Simulation summary

- orthorhombic Mg2GaSbN4 [Pmn21], Sb on the Ga site, chemical potentials set by the host's decomposition products: r2SCAN with HSE06 band edges formation energy for E_F in the middle of the band gap 0.57 eV
- monoclinic Sr3CeTh2P6 [C2/m]: r2SCAN+rVV10 average volume per atom 27.1 Å³/atom
- monoclinic HgPdP2O7 [C2/c], conduction electrons: r2SCAN with spin–orbit coupling Seebeck coefficient at 900 K and a carrier concentration of 1e+18 cm⁻³ -748 μV/K, Seebeck coefficient at 900 K and a carrier concentration of 1e+19 cm⁻³ -550 μV/K, Seebeck coefficient at 900 K and a carrier concentration of 1e+20 cm⁻³ -352 μV/K, Seebeck coefficient at 900 K and a carrier concentration of 1e+21 cm⁻³ -155 μV/K
- hexagonal Ge3Sb2O9 [P63/m], conduction electrons: r2SCAN with spin–orbit coupling maximum power factor per unit relaxation time (PF/τ) at 300 K 10 ×10¹⁰ W/(m K² s), maximum power factor per unit relaxation time (PF/τ) at 600 K 21 ×10¹⁰ W/(m K² s), maximum power factor per unit relaxation time (PF/τ) at 900 K 28 ×10¹⁰ W/(m K² s)
- tetragonal Ca2Pd5Bi [I4mm]: r2SCAN (remark: metallic, and in good metals electrons carry most of the heat) Pugh ratio (K/G) 4.51, P-wave velocity V_P 3.39 km/s, shear-wave speed c_s 1.40 km/s, Debye sound velocity v_D 1.59 km/s, Debye temperature θ_D 177 K, minimal lattice thermal conductivity (k_min) 0.49 W/mK
- tetragonal CaRh2GaSi [P4/nmm]: r2SCAN electric field gradient V_zz at Ca 1.30 ×10²¹ V/m², Ca quadrupolar asymmetry parameter η_Q 0.00, magnitude of C_Q(Ca) 1.29 MHz, highest NQR transition frequency for Ca 0.275 MHz, electric field gradient V_zz at Ga -2.01 ×10²¹ V/m², Ga quadrupolar asymmetry parameter η_Q 0.00
- Si0.40625Ge0.59375/Si interface, (001) orientation, at the in-plane lattice constant of Si: HSE06 with spin–orbit coupling barrier height for electrons going from the first layer to the second layer -0.210 eV, barrier height for holes going from the first layer to the second layer 0.619 eV, calculated band gap of the first layer 0.713 eV, calculated band gap of the second layer 1.12 eV
- tetragonal CrNi9Sn2 [P4/mmm]: r2SCAN with spin–orbit coupling spin magnetization 0.15 T
- trigonal RbAgZrBr6 [P-31c]: HSE06 calculated smallest valence-to-conduction band separation at the same k-point 3.16 eV, bandgap calculated with spin–orbit coupling (SOC) 3.12 eV
- triclinic Hf7TiO16 [P-1], at a temperature of 300 K: r2SCAN frequency ω at which the normalized cumulative κ_L of 100 nm grains reaches 50% 71 cm⁻¹, frequency ω at which the normalized cumulative κ_L of 100 nm grains reaches 90% 231 cm⁻¹
- abrupt SiO2/Si(001) interface containing interstitial sodium, 0.42×10¹⁴ atoms/cm²: r2SCAN (remark: includes band bending; an idealized interface; this method failed its lab check) upward shift of the SiO2 band edges relative to silicon caused by the dopant -0.93 eV
- orthorhombic Co2CuAl3 [Cmmm]: SOGGA density of states within about 0.4 eV of the Fermi energy 0.533 states/eV per atom